{"formula": "BaLaFe2O6", "sg": "P4/mmm", "xc": "r²SCAN", "magnetic moment [μB/atom]": 0.00}
{"formula": "GaNi14Ta", "sg": "P4/mmm", "xc": "r²SCAN", "magnetic moment [μB/atom]": 0.41}
{"formula": "SnSm2I2", "sg": "R-3m", "xc": "r2SCAN+rVV10", "remark": "4f moments left out", "magnetic moment [μB/atom]": 0.00}
{"formula": "CuAg2Nb", "sg": "P4/mmm", "xc": "HISS", "magnetic moment [μB/atom]": 0.90}
{"formula": "Fe2Pd7", "sg": "P-62m", "xc": "r²SCAN", "magnetic moment [μB/atom]": 0.98}
{"formula": "TiVAl4", "sg": "I41md", "xc": "r²SCAN", "remark": "the magnetic order is undecided", "magnetic moment [μB/atom]": 0.00}
{"formula": "CoLi2NaF6", "sg": "P1", "xc": "r2SCAN+U", "magnetic moment [μB/atom]": 0.00}
{"formula": "Mo2FeKO8", "sg": "P-3m1", "case": "(10-10) face, 4.9 Å film", "xc": "r2SCAN+rVV10", "magnetic moment [μB/atom]": 0.42}
{"formula": "CeSrO2I", "sg": "Cmcm", "xc": "r2SCAN+U", "magnetic moment [μB/atom]": 0.20}
{"formula": "Fe5Ge", "sg": "P-3m1", "case": "-0.5% biaxial strain in the (11-20) plane", "xc": "r²SCAN", "magnetic moment [μB/atom]": 2.03}
{"formula": "FeMo4", "sg": "I4/m", "xc": "TM", "magnetic moment [μB/atom]": 0.48}
{"formula": "CuGdSi", "sg": "P4/nmm", "xc": "BEEF-vdW", "magnetic moment [μB/atom]": 2.40, "expt.": "CuGdSi (AlB2 type, P6/mmm): saturation moment per atom 2.3 μB"}
{"formula": "Pt5Mn4", "sg": "I4/mmm", "xc": "LDA", "magnetic moment [μB/atom]": 0.00}
{"formula": "CuPuCl6", "sg": "C2/m", "xc": "r2SCAN+rVV10", "magnetic moment [μB/atom]": 0.38}
{"formula": "CoAsTe", "sg": "P213", "xc": "r²SCAN", "magnetic moment [μB/atom]": 0.00}
{"formula": "NaTi5O4", "sg": "P63mc", "xc": "r2SCAN+rVV10", "magnetic moment [μB/atom]": 0.00}